Simulation summary

Formula, Space group, Method, Result
cubic Mg₃Ba, Fm3̄m, DFT-r2SCAN, energy above the ground-state hull 82 meV/atom; cohesion energy 1.80 eV per atom; D(E_F) 0.62 per eV per atom; bare linear specific-heat coefficient γ_b 5.84 mJ/(mol K²); density 2.86 g/cm^3
monoclinic Al₂Zn₃Ag₂, C2/m, DFT-r2SCAN, energy above the ground-state hull 61 meV/atom; cohesion energy 2.45 eV per atom; D(E_F) 0.28 per eV per atom; bare linear specific-heat coefficient γ_b 4.62 mJ/(mol K²); density 7.06 g/cm^3
tetragonal Rh₉CoV₂, P4/mmm, DFT-r2SCAN, energy above the ground-state hull 20 meV/atom; cohesion energy 5.52 eV per atom; D(E_F) 0.72 per eV per atom; bare linear specific-heat coefficient γ_b 20.4 mJ/(mol K²); density 11.24 g/cm^3
cubic AlZrAu₂, Fm3̄m, DFT-r2SCAN, energy above the ground-state hull 39 meV/atom; cohesion energy 4.61 eV per atom; D(E_F) 0.30 per eV per atom; bare linear specific-heat coefficient γ_b 2.80 mJ/(mol K²); density 11.78 g/cm^3; energy of formation including the spin-orbit interaction -0.604 eV per atom
cubic Ti₄AlSe₈, F4̄3m, DFT-r2SCAN, energy above the ground-state hull 0.0 meV/atom; cohesion energy 4.56 eV per atom; D(E_F) 0.18 per eV per atom; bare linear specific-heat coefficient γ_b 5.6 mJ/(mol K²); density 4.89 g/cm^3
orthorhombic Pd₅Sc, Cmmm, DFT-r2SCAN, energy above the ground-state hull 0.0 meV/atom; cohesion energy 4.70 eV per atom; D(E_F) 0.65 per eV per atom; bare linear specific-heat coefficient γ_b 9.24 mJ/(mol K²); density 10.35 g/cm^3
monoclinic BiIn₇Mg₄, C2/m, DFT-r2SCAN, energy above the ground-state hull 80 meV/atom; cohesion energy 2.22 eV per atom; D(E_F) 0.37 per eV per atom; bare linear specific-heat coefficient γ_b 10.4 mJ/(mol K²); density 6.17 g/cm^3; energy of formation including the spin-orbit interaction -0.056 eV per atom
tetragonal PdZr₂Hf, P4/mmm, DFT-r2SCAN, energy above the ground-state hull 33 meV/atom; cohesion energy 5.81 eV per atom; D(E_F) 0.84 per eV per atom; bare linear specific-heat coefficient γ_b 7.96 mJ/(mol K²); density 9.49 g/cm^3; energy of formation including the spin-orbit interaction -0.352 eV per atom
tetragonal Ir₄Ni₅, I4/mmm, DFT-r2SCAN, energy above the ground-state hull 75 meV/atom; cohesion energy 5.69 eV per atom; D(E_F) 1.27 per eV per atom; bare linear specific-heat coefficient γ_b 27.00 mJ/(mol K²); density 15.88 g/cm^3; energy of formation including the spin-orbit interaction 0.045 eV per atom
orthorhombic InSr₂Si₂, Cmmm, DFT-r2SCAN, energy above the ground-state hull 49 meV/atom; cohesion energy 3.55 eV per atom; D(E_F) 0.40 per eV per atom; bare linear specific-heat coefficient γ_b 4.65 mJ/(mol K²); density 4.20 g/cm^3
Sr2Pd6GaAs, R-3m, DFT-r2SCAN, energy above the ground-state hull 68 meV/atom; cohesion energy 4.07 eV per atom; D(E_F) 0.11 per eV per atom; bare linear specific-heat coefficient γ_b 2.6 mJ/(mol K²); density 7.53 g/cm^3
monoclinic CrInTe₄, C2/m, r²SCAN+rVV10, energy above the ground-state hull 98 meV/atom; cohesion energy 3.01 eV per atom; D(E_F) 0.54 per eV per atom; bare linear specific-heat coefficient γ_b 7.68 mJ/(mol K²); density 6.67 g/cm^3; energy of formation including the spin-orbit interaction -0.279 eV per atom
orthorhombic Ga₁₁Sr₃, Immm, DFT-r2SCAN, energy above the ground-state hull 94 meV/atom; cohesion energy 3.01 eV per atom; D(E_F) 0.33 per eV per atom; bare linear specific-heat coefficient γ_b 11.1 mJ/(mol K²); density 5.75 g/cm^3
L12 Ni₃Mn, Pm3̄m, DFT-r2SCAN, energy above the ground-state hull 0.0 meV/atom; cohesion energy 4.50 eV per atom; D(E_F) 0.44 per eV per atom; bare linear specific-heat coefficient γ_b 4.12 mJ/(mol K²); density 8.59 g/cm^3
monoclinic Pd₃Ta₄Se₁₂, C2/m, r²SCAN+rVV10, energy above the ground-state hull 29 meV/atom; cohesion energy 4.91 eV per atom; D(E_F) 0.36 per eV per atom; bare linear specific-heat coefficient γ_b 16.0 mJ/(mol K²); density 7.83 g/cm^3; energy of formation including the spin-orbit interaction -0.743 eV per atom
cubic Ag₂CuMg, Fm3̄m, DFT-r2SCAN, energy above the ground-state hull 79 meV/atom; cohesion energy 2.88 eV per atom; D(E_F) 0.29 per eV per atom; bare linear specific-heat coefficient γ_b 2.72 mJ/(mol K²); density 7.93 g/cm^3